Simulation summary

r2SCAN run on amorphous Te₀.₄₅Ga₀.₂₉Ge₀.₂₆ (remark: a learned potential made the glass) finished: static dielectric constant = 18.335